First-principles data

With r2SCAN meta-GGA, we obtain for Zr3FeIr2ZnAl2 in Amm2 a mean Zr Bader volume of 13.6 Å3, a mean Fe Bader volume of 21.5 Å3, a mean Ir Bader volume of 26.7 Å3, a mean Zn Bader volume of 15.7 Å3 and a mean Al Bader volume of 10.1 Å3.

With r2SCAN meta-GGA, we obtain for tetragonal RuPdPt$_{6}$ in P4/mmm a mean Ru Bader volume of 13.0 Å3, a mean Pd Bader volume of 13.7 Å3 and a mean Pt Bader volume of 15.7 Å3.